orthorhombic CdZn3O4 (cadmium zinc oxide) [Pmn2_1], for T = 300 K | r2SCAN | median mean free path of heat-carrying phonons 68 nm | median velocity of the phonons responsible for heat conduction 2.2 km/s | median lifetime of the phonons responsible for heat conduction 29 ps
monoclinic Ba2TiOF6 [Cc] | r2SCAN | CBM effective mass 33.00 m_0
Mo2Te3Se [P-6m2] | HSE06 | calculated VBM–CBM gap 0.5 eV
BaLa7Mg5Nb3O24 [Cm] | r²SCAN + spin-orbit coupling | valence-band spin splitting 0.00 meV | spin splitting Δ_CB 0.00 meV